C21H16FN in P-1 by r2SCAN+rVV10 -> conduction-band density-of-states effective mass 7.1 m₀, 300 K effective density of conduction-band states NC 4.7e+20 cm⁻³, energy of the next conduction band above the lowest one 0.00 eV, hole effective mass 7.1 m₀, density of states effective mass of holes 6.3 m₀, valence band effective density of states Nv at 300 K 4e+20 cm⁻³
C4H12AlF5N10 in Fdd2 by r2SCAN+rVV10 -> conduction-band density-of-states effective mass 8.1 m₀, 300 K effective density of conduction-band states NC 5.8e+20 cm⁻³, energy of the next conduction band above the lowest one 0.00 eV, hole effective mass 8.1 m₀, density of states effective mass of holes 7.9 m₀, valence band effective density of states Nv at 300 K 5.6e+20 cm⁻³
Ho(CH3ON)2(HCO2)3 in C2 by DFT (r2SCAN) -> conduction-band density-of-states effective mass 11 m₀, 300 K effective density of conduction-band states NC 9.5e+20 cm⁻³, energy of the next conduction band above the lowest one 0.08 eV, hole effective mass 5.0 m₀, density of states effective mass of holes 5.2 m₀, valence band effective density of states Nv at 300 K 2.9e+20 cm⁻³
SrSmInBr6 in P-31c by r2SCAN+rVV10 -> conduction-band density-of-states effective mass 2.8 m₀, 300 K effective density of conduction-band states NC 1.2e+20 cm⁻³, energy of the next conduction band above the lowest one 0.03 eV, hole effective mass 0.79 m₀, density of states effective mass of holes 0.75 m₀, valence band effective density of states Nv at 300 K 1.6e+19 cm⁻³
YScSe3 in Imm2 by r2SCAN+rVV10 -> conduction-band density-of-states effective mass 0.60 m₀, 300 K effective density of conduction-band states NC 1.2e+19 cm⁻³, energy of the next conduction band above the lowest one 0.93 eV, hole effective mass 0.45 m₀, density of states effective mass of holes 0.48 m₀, valence band effective density of states Nv at 300 K 8.3e+18 cm⁻³
dichromium pentoxide in P2_12_12_1 by r2SCAN+U -> conduction-band density-of-states effective mass 4.6 m₀, 300 K effective density of conduction-band states NC 2.4e+20 cm⁻³, energy offset of the next same-spin conduction band 0.00 eV, absolute energy difference between the majority- and minority-spin conduction band edges 1.10 eV, hole effective mass 4.8 m₀, density of states effective mass of holes 3.9 m₀
(2,2'-bipyridine)tetrachloroplatinum(IV) in P-1 by r2SCAN+rVV10 -> conduction-band density-of-states effective mass 2.7 m₀, 300 K effective density of conduction-band states NC 1.1e+20 cm⁻³, energy of the next conduction band above the lowest one 0.46 eV, density of states effective mass of holes 20 m₀, valence band effective density of states Nv at 300 K 2.3e+21 cm⁻³, energy offset between the first and second valence bands 0.24 eV
Li2HfTeO6 in R3 by DFT (r2SCAN) -> conduction-band density-of-states effective mass 1.7 m₀, 300 K effective density of conduction-band states NC 5.5e+19 cm⁻³, energy of the next conduction band above the lowest one 2.64 eV, hole effective mass 3.5 m₀, density of states effective mass of holes 12 m₀, valence band effective density of states Nv at 300 K 1e+21 cm⁻³
Ba2AuP3 in P21/c by r2SCAN+rVV10 -> conduction-band density-of-states effective mass 1.3 m₀, 300 K effective density of conduction-band states NC 3.9e+19 cm⁻³, energy of the next conduction band above the lowest one 0.00 eV, hole effective mass 0.51 m₀, density of states effective mass of holes 0.94 m₀, valence band effective density of states Nv at 300 K 2.3e+19 cm⁻³
mercury pyroantimonate in Fd-3m by DFT (r2SCAN) -> conduction-band density-of-states effective mass 0.18 m₀, 300 K effective density of conduction-band states NC 1.8e+18 cm⁻³, energy of the next conduction band above the lowest one 2.41 eV, hole effective mass 3.6 m₀, density of states effective mass of holes 18 m₀, valence band effective density of states Nv at 300 K 1.9e+21 cm⁻³
NaLiMoO4 in Cmcm by DFT (r2SCAN) -> conduction-band density-of-states effective mass 7.1 m₀, 300 K effective density of conduction-band states NC 4.8e+20 cm⁻³, energy of the next conduction band above the lowest one 0.04 eV, hole effective mass 3.1 m₀, density of states effective mass of holes 4.7 m₀, valence band effective density of states Nv at 300 K 2.6e+20 cm⁻³
InPSe3S in P1 by r2SCAN+rVV10 -> conduction-band density-of-states effective mass 0.92 m₀, 300 K effective density of conduction-band states NC 2.2e+19 cm⁻³, energy of the next conduction band above the lowest one 0.68 eV, hole effective mass 0.80 m₀, density of states effective mass of holes 0.81 m₀, valence band effective density of states Nv at 300 K 1.8e+19 cm⁻³
Fr3NpF6 in C2/m by DFT (r2SCAN) -> conduction-band density-of-states effective mass 0.27 m₀, 300 K effective density of conduction-band states NC 3.6e+18 cm⁻³, energy offset of the next same-spin conduction band 1.12 eV, absolute energy difference between the majority- and minority-spin conduction band edges 0.07 eV, density of states effective mass of holes 20 m₀, valence band effective density of states Nv at 300 K 2.3e+21 cm⁻³
Na2MnHf2Te6 in C2/m by r2SCAN+rVV10 -> conduction-band density-of-states effective mass 1.5 m₀, 300 K effective density of conduction-band states NC 4.5e+19 cm⁻³, energy offset of the next same-spin conduction band 0.04 eV, hole effective mass 0.60 m₀, density of states effective mass of holes 1.2 m₀, valence band effective density of states Nv at 300 K 3.1e+19 cm⁻³
ordered Sr0.25Ca0.75Te in Cmmm by r2SCAN+rVV10 -> conduction-band density-of-states effective mass 0.84 m₀, 300 K effective density of conduction-band states NC 1.9e+19 cm⁻³, energy of the next conduction band above the lowest one 0.01 eV, hole effective mass 0.61 m₀, density of states effective mass of holes 1.1 m₀, valence band effective density of states Nv at 300 K 2.8e+19 cm⁻³
K3TlPa2Te6 in C2/m by r2SCAN+rVV10 -> conduction-band density-of-states effective mass 7.5 m₀, 300 K effective density of conduction-band states NC 5.2e+20 cm⁻³, energy offset of the next same-spin conduction band 0.05 eV, density of states effective mass of holes 18 m₀, valence band effective density of states Nv at 300 K 1.9e+21 cm⁻³, energy separation to the next valence band of the same spin 0.03 eV
TmCu3S3 in R-3 by DFT (r2SCAN) -> conduction-band density-of-states effective mass 2.1 m₀, 300 K effective density of conduction-band states NC 7.8e+19 cm⁻³, energy of the next conduction band above the lowest one 0.25 eV, hole effective mass 0.70 m₀, density of states effective mass of holes 1.3 m₀, valence band effective density of states Nv at 300 K 3.6e+19 cm⁻³
CmHO in F-43m by DFT (r2SCAN) -> conduction-band density-of-states effective mass 2.0 m₀, 300 K effective density of conduction-band states NC 7.3e+19 cm⁻³, energy offset of the next same-spin conduction band 0.07 eV, hole effective mass 2.4 m₀, density of states effective mass of holes 7.8 m₀, valence band effective density of states Nv at 300 K 5.4e+20 cm⁻³
Li2In2TeS3 in C2 by r2SCAN+rVV10 -> conduction-band density-of-states effective mass 0.30 m₀, 300 K effective density of conduction-band states NC 4.1e+18 cm⁻³, energy of the next conduction band above the lowest one 1.01 eV, hole effective mass 0.92 m₀, density of states effective mass of holes 1.4 m₀, valence band effective density of states Nv at 300 K 4.1e+19 cm⁻³
NiCr(PO4)2 in P21/m by r2SCAN+U -> conduction-band density-of-states effective mass 7.0 m₀, 300 K effective density of conduction-band states NC 4.6e+20 cm⁻³, energy offset of the next same-spin conduction band 0.00 eV, hole effective mass 6.0 m₀, density of states effective mass of holes 5.0 m₀, valence band effective density of states Nv at 300 K 2.8e+20 cm⁻³
C9H13CuN4S4 in P-1 by r2SCAN+rVV10 -> conduction-band density-of-states effective mass 13 m₀, 300 K effective density of conduction-band states NC 1.1e+21 cm⁻³, energy of the next conduction band above the lowest one 0.00 eV, hole effective mass 6.4 m₀, density of states effective mass of holes 5.4 m₀, valence band effective density of states Nv at 300 K 3.2e+20 cm⁻³
C4H9NO4S in Pc by r2SCAN+rVV10 -> conduction-band density-of-states effective mass 3.0 m₀, 300 K effective density of conduction-band states NC 1.3e+20 cm⁻³, energy of the next conduction band above the lowest one 0.15 eV, hole effective mass 2.5 m₀, density of states effective mass of holes 2.5 m₀, valence band effective density of states Nv at 300 K 1e+20 cm⁻³
Na3PaSn2Se6 in C2/m by r2SCAN+rVV10 -> conduction-band density-of-states effective mass 21 m₀, 300 K effective density of conduction-band states NC 2.4e+21 cm⁻³, energy of the next conduction band above the lowest one 0.08 eV, hole effective mass 0.72 m₀, density of states effective mass of holes 2.6 m₀, valence band effective density of states Nv at 300 K 1e+20 cm⁻³
SrYb2O4 in Pnma by DFT (r2SCAN) -> conduction-band density-of-states effective mass 13 m₀, 300 K effective density of conduction-band states NC 1.2e+21 cm⁻³, energy offset of the next same-spin conduction band 0.00 eV, absolute energy difference between the majority- and minority-spin conduction band edges 3.04 eV, hole effective mass 3.3 m₀, density of states effective mass of holes 2.2 m₀